First-principles data

AMSET without the carriers' screening of phonons (r2SCAN's bands fitted to HSE06's, with spin-orbit coupling) predicts that K<sub>2</sub>AuBi [#63] (temperature: 600, bands: hse06, carriers: electrons, doping: 19) has an AMSET thermopower at n = 10¹⁹ cm⁻³ and T = 600 K of -320 μV K⁻¹, a maximum n-type power factor at 600 K (AMSET) of 7.0 μW/(cm K²), an AMSET-calculated best-axis power factor (PF) at 600 K, maximized over electron concentration of 17.3 μW/(cm K²), a ratio of the maximum n-type power factor along the best axis to the worst-axis power factor at the same carrier concentration (AMSET, 600 K) of 15.4 and a peak n-type ZT at 600 K with an assumed lattice thermal conductivity of 0.28.
GGA-PBEsol gives WC-type RuB ((10-10) in-plane biaxial strain of -1%) a lowest q = 0 optical phonon frequency ν<sub>opt</sub> (minus sign if imaginary) of 568.9 1/cm.
HSE gives the Ba<sub>2</sub>CaUO<sub>6</sub>(010) surface [#14] (d<sub>slab</sub> = 12.2 Å) a surface electron affinity of 2.17 eV.
r²SCAN gives Sc2CrB6 [Pbam] a formation energy per atom of -0.79 eV/atom.